Computed values

[r2SCAN meta-GGA] monoclinic Na₂PdN₄O₁₂ [P2₁/c]: energy above hull (E_hull) = 0.0 meV atom⁻¹, cohesion energy = 3.82 eV atom⁻¹, D_calc = 2.68 g/cm3
[GFN1-xTB (tight binding)] orthorhombic SnGe₅C₂ [Pmm2]: compression modulus = 93 GPa
[r2SCAN + SOC] tetragonal Ga₂ZnSiAs₄ [I4̄2m], CB electrons: thermoelectric power at 900 K and a carrier density of 1e+18 cm⁻³ = -546 μV/K, thermoelectric power at 900 K and a carrier density of 1e+19 cm⁻³ = -354 μV/K, thermoelectric power at 900 K and a carrier density of 1e+20 cm⁻³ = -197 μV/K, thermoelectric power at 900 K and a carrier density of 1e+21 cm⁻³ = -111 μV/K
[r2SCAN meta-GGA] cubic InAu₆Ba₁₂ [Im3̄]: smallest gold–gold separation d_min = 2.92 angstrom, Ba–Au nearest-neighbor distance = 3.23 angstrom, Ba–In nearest-neighbor distance = 4.07 angstrom
[r2SCAN meta-GGA] trigonal Bi₂TbLi₃ [P3̄m1]: ΔEf = -0.84 eV atom⁻¹
[r2SCAN, against HSE06's band edges] MgCdSi2As4 [I-4], Rb on Cd's site: depth of the donor charge transition level from the CBM = 1.35 eV, acceptor energy level EA measured from the top of the valence band = 0.64 eV, deepest defect level measured from the nearest band edge = 0.64 eV, defect emission peak energy = 0.99 eV, defect capture barrier Eb (classical) = 0.96 eV
[r2SCAN meta-GGA] tetragonal Co₂ZrB₂ [I4/mmm]: wavelength at the reflectance minimum = 400 nm, reflectance at the dip = 37 %
[r2SCAN meta-GGA] tetragonal Zr₄YN₄ [I4/m]: D_calc = 6.71 g/cm3, energy relative to competing phases = 36 meV atom⁻¹, cohesion energy = 6.84 eV atom⁻¹, DOS at EF = 0.34 per eV per atom
[r2SCAN meta-GGA] Y2Co4AlGe3 [P-4m2]: net magnetic moment μ = 0.00 μB per atom
[r2SCAN meta-GGA] Li8Cu5O10 [Cm]: AFM ordering temperature (TN) = 40 K, magnetic ordering temperature in the mean-field approximation = 70 K, Weiss constant θ = -48 K, magnon band width = 46 meV, maximum spin-wave velocity = 18 km/s, lowest magnon velocity = 3.1 km/s
[r2SCAN meta-GGA] YCuSnS3 [P21/m]: effective mass of electrons at an angle of 6° to the crystallographic a axis = 0.43 mₑ, effective mass of electrons at an angle of 6° to the normal of the ab plane = 1.2 mₑ, electron effective mass along b = 2.2 mₑ
[r2SCAN+rVV10] Cs2Hg2TeS2 [Amm2]: modulus of rigidity = 5 GPa, Young's modulus = 14 GPa
[r2SCAN meta-GGA] tetragonal Sn₇Ti₈AlF₄₈ [P4/mmm]: ΔEf = -3.18 eV atom⁻¹
[r2SCAN meta-GGA] glassy silicon-boron-nitrogen (5 at.% Si, 50 at.% B and 45 at.% N, ρ = 3.477 g/cm³) (remark: a learned potential made the glass): low-frequency dielectric constant = 11.4
[r2SCAN meta-GGA] monoclinic Cu₄Mg₇La₃ [C2/m]: absorptive part of the interband relative permittivity at 3 eV = 6.5, absorptive part of the interband relative permittivity at 5 eV = 5.0
[r2SCAN + SOC] CaCu2P2 [I4/mmm], holes (remark: The undoped crystal's own electrons and holes change the coefficient by 10 μV/K or more up to 10²¹ per cm³ at 300 K, up to 10²¹ at 600 K and up to 10²¹ at 900 K, and the second set's often at heavier doping and lower temperature too. Those values, of which some even have their sign reversed, hang on the overlap, and on giving electrons and holes the same relaxation time. r2SCAN can close a real gap): thermoelectric power at 600 K and a carrier density of 1e+18 cm⁻³ = -19 μV/K, thermoelectric power at 600 K and a carrier density of 1e+19 cm⁻³ = -19 μV/K, thermoelectric power at 600 K and a carrier density of 1e+20 cm⁻³ = -18 μV/K, thermoelectric power at 600 K and a carrier density of 1e+21 cm⁻³ = -3 μV/K
[HSE06 + SOC] orthorhombic CuYBaSeS₂ [Cmcm], holes in the valence band: thermoelectric power at 600 K and a carrier density of 1e+18 cm⁻³ = 602 μV/K, thermoelectric power at 600 K and a carrier density of 1e+19 cm⁻³ = 406 μV/K, thermoelectric power at 600 K and a carrier density of 1e+20 cm⁻³ = 227 μV/K, thermoelectric power at 600 K and a carrier density of 1e+21 cm⁻³ = 90 μV/K
[r2SCAN meta-GGA] CoPS [Pca21]: dominant Raman mode frequency = 372 1/cm, integrated intensity of the strongest Raman line as a percentage of the total = 21, differential Raman cross section per unit volume of the strongest line = 1200 ×10⁻⁹ per cm per sr, Raman efficiency summed over all modes = 5500 ×10⁻⁹ per cm per sr, orientationally averaged clamped-ion permittivity = 16.68
[r2SCAN+U] orthorhombic Mn₂Ca₃O₇ [Cmc2₁]: compression modulus = 165 GPa
[r2SCAN + SOC] orthorhombic Cs₂SbH [Pnma]: r²SCAN energy gap with spin-orbit interaction = 1.35 eV
[HSE06 hybrid DFT] zinc-blende GaAs [F-43m], As on Ga's site next to C on As's site: donor level (0/+) above Ev = 0.75 eV, donor level (0/+) below Ec = 0.60 eV, acceptor level (-/0) above Ev = 1.06 eV, acceptor level (-/0) below Ec = 0.29 eV
[r2SCAN meta-GGA] YAu4Sb [F-43m]: solar absorptance of an opaque sample = 39 %, daylight transmittance of a 10 nm film = 14 %, average interband contribution to Im(ε) in the 800–2500 nm range = 47
[r2SCAN meta-GGA] YMgIn [P-62m], (0001) surface, ending in Y3In over Mg3In2: work function = 3.54 eV
[r2SCAN meta-GGA] orthorhombic Co₃Tb₂Ge₅ [Ibam]: ΔEf = -0.55 eV atom⁻¹
[r2SCAN meta-GGA] monoclinic Bi₄La₂O₉ [C2]: calculated direct band gap deformation potential ∂Eg,dir/∂ln V = 4.49 eV, bulk modulus of elasticity = 75.5 GPa
[r2SCAN with HSE06 band edges] BaTi5O11 [P21/c], O vacancy, site 4e at 0.48 0.24 0.24, in the growth that favours it most (remark: further charges may be stable): defect formation energy of the +2 charge state for EF at the valence band edge = -5.47 eV
[r2SCAN + SOC] tetragonal InNi₂Zr₂Sb [I4̄2d], holes in the valence band (remark: The undoped crystal's own electrons and holes change the coefficient by 10 μV/K or more up to 10¹⁹ per cm³ at 600 K and up to 10²⁰ at 900 K, and the second set's often at heavier doping and lower temperature too. Those values, of which some even have their sign reversed, hang on the gap, and on giving electrons and holes the same relaxation time. HSE06 gives these bands a gap of 0.58 eV): thermoelectric power at 300 K and a carrier density of 1e+18 cm⁻³ = 698 μV/K, thermoelectric power at 300 K and a carrier density of 1e+19 cm⁻³ = 499 μV/K, thermoelectric power at 300 K and a carrier density of 1e+20 cm⁻³ = 302 μV/K, thermoelectric power at 300 K and a carrier density of 1e+21 cm⁻³ = 119 μV/K
[r2SCAN meta-GGA] orthorhombic Ir₂CaSr [Amm2]: ΔEf = -0.35 eV atom⁻¹
[r2SCAN+rVV10] rhombohedral InCeSe₂ [R3̄m]: Ce–Se nearest-neighbor distance = 2.98 angstrom, In–Se nearest-neighbor distance = 3.29 angstrom
[r2SCAN+U] FeNb3(PO4)6 [R3]: valence band edge splitting ΔEv between spin channels = 0.01 eV, fully spin-polarised energy range at the bottom of the conduction band = 0.16 eV
[r2SCAN+rVV10] R-3m PtCoO2(0001) on P21/c Ba2Bi2O5(100) (remark: this method failed a lab check: work of separation): ideal work of separation (W_sep) = 2.17 J/m²
[HSE06 hybrid DFT] orthorhombic PbCu₂BeSe₄ [Ama2], shear strain of +3% between the [010] and [001] directions: calculated energy gap = 0.00 eV